First-principles data

Crystal & Space group & Theory & Phonon contribution to the entropy (T = 50 K) [J/(mol K)] & Phonon contribution to the entropy (T = 100 K) [J/(mol K)] & Phonon contribution to the entropy (T = 200 K) [J/(mol K)] & Phonon contribution to the entropy (T = 298 K) [J/(mol K)] & Phonon contribution to the entropy (T = 600 K) [J/(mol K)] & Phonon contribution to the entropy (T = 1000 K) [J/(mol K)] \\
\hline
Rb2Cr2O7 & #15 & DFT (r2SCAN) & 54 & 124 & 229 & 306 & 465 & 596 \\
Zr2SnC MAX phase & P63/mmc & DFT (r2SCAN) & 9.2 & 33.2 & 76.4 & 108.4 & 172.0 & 221.6 \\